Computed values

compound & space group & method & remark & result \\
\hline
Ta$_{5}$Ge$_{3}$ & I4/mcm, no. 140 & vdW-DF3-opt2 & - & conventional cell volume (Z = 4) 527.7 Å³; volume per atom 16.49 Å³ \\
SrAu$_{2}$Sn$_{2}$ & I4/mmm, no. 139 & WC & - & unit cell volume (Z = 2) 249.8 Å³ \\
IrNiCu$_{3}$Al$_{5}$ & Cm, no. 8 & GGA-PBEsol & - & volume of the conventional unit cell (20 atoms) 274.0 Å³; volume per atom 13.70 Å³ \\
NaInGeF6 & F-43m & GGA-PBE & - & unit cell volume 595.6 Å³; number of atoms in the cell 36; volume per atom 16.54 Å³ \\
CsPbF$_{3}$ & Amm2, no. 38 & r2SCAN+rVV10 & - & unit-cell volume 217.5 Å³; number of formula units Z 2 \\
W$_{2}$Pt & Fm$\bar{3}$m, no. 225 & GGA-PBEsol & - & unit cell volume (12 atoms) 217.6 Å³ \\
BaCuGa$_{2}$ & Cmcm, no. 63 & GGA-PBEsol & - & conventional cell volume 352.7 Å³; number of formula units Z 4 \\
Mg5InGa & P4/mmm & GGA-PBEsol & - & unit cell volume (Z = 1) 156.3 Å³ \\
LiBiF$_{6}$ & P$\bar{3}$, no. 147 & HSE06+D3 & - & unit cell volume (Z = 4) 417.0 Å³ \\
InAl$_{2}$As$_{2}$Sb & Cm, no. 8 & GGA-PBEsol & doubtful: it relaxed to a cell whose proportions differ from the given one's by over 8% & cell volume V (12 atoms) 317.4 Å³; volume per atom 26.45 Å³ \\
Ba$_{2}$Pd$_{4}$As$_{2}$BiSb & Cmcm, no. 63 & r²SCAN & - & volume of the unit cell 941.7 Å³; number of formula units Z 4 \\
HfAs$_{2}$O$_{7}$ & Pa$\bar{3}$, no. 205 & r²SCAN & - & volume of the unit cell (40 atoms) 674.4 Å³ \\
NbWSi & Pnma, no. 62 & r²SCAN & - & cell volume 186.3 Å³; number of formula units Z 4; volume per atom 15.53 Å³ \\
RuNiGe$_{2}$ & Pmn2$_{1}$, no. 31 & GGA-PBEsol & - & cell volume (8 atoms) 111.3 Å³ \\
PbGa & R-3m & GGA-PBE & - & cell volume (hexagonal axes, 6 atoms) 159.0 Å³; volume per atom 26.49 Å³ \\
Mg$_{6}$As & Pmmn, no. 59 & r²SCAN & - & unit cell volume 1295 Å³; number of formula units Z 8 \\